Calculated properties

Calculations on thortveitite (Sc₂Si₂O₇) with DFT (r2SCAN) yield an electron Frohlich coupling of 3.70, an electron polaron binding of 336 meV, an electron polaron mass of 4.9 m_e, a hole Frohlich coupling of 5.46, a hole polaron binding of 512 meV and a mean longitudinal polar phonon of 86 meV.
Calculations on BaCaMgBi₂ in Cmc2₁ with r2SCAN+rVV10 and r2SCAN yield an electron Frohlich coupling of 0.673, an electron polaron binding of 11 meV, an electron polaron mass of 0.33 m_e, a hole Frohlich coupling of 0.553, a hole polaron binding of 9.4 meV and a hole polaron mass of 0.22 m_e.
Calculations on HfO₂ in P4₂/nmc with DFT (r2SCAN) yield an electron Frohlich coupling of 3.11, an electron polaron binding of 189 meV, an electron polaron mass of 1.8 m_e and a mean longitudinal polar phonon of 58 meV.
With DFT (r2SCAN), we obtain for BaAu₂O₂ in I4₁/amd an electron Frohlich coupling of 1.90, an electron polaron binding of 39 meV, an electron polaron mass of 0.51 m_e, a hole Frohlich coupling of 2.89, a hole polaron binding of 61 meV and a hole polaron mass of 2.1 m_e.
Calculations on Zn₃ScAlO₆ in R3m with DFT (r2SCAN) yield an electron Frohlich coupling of 1.45, an electron polaron binding of 110 meV, an electron polaron mass of 0.49 m_e, a hole Frohlich coupling of 3.97, a hole polaron binding of 314 meV and a mean longitudinal polar phonon of 75 meV.
With DFT (r2SCAN), we obtain for PtS in P42/m an electron Frohlich coupling of 0.076, an electron polaron binding of 1.5 meV, an electron polaron mass of 0.72 m_e and a mean longitudinal polar phonon of 20 meV.
Calculations on Li5AlS4 in P21/m with DFT (r2SCAN) yield an electron Frohlich coupling of 2.18, an electron polaron binding of 102 meV, an electron polaron mass of 0.80 m_e, a hole Frohlich coupling of 3.62, a hole polaron binding of 171 meV and a mean longitudinal polar phonon of 45 meV.
Calculations on Sn₂P₂S₆ in Pc with DFT (r2SCAN) yield an electron Frohlich coupling of 2.66, an electron polaron binding of 52 meV, an electron polaron mass of 1.3 m_e and a mean longitudinal polar phonon of 19 meV.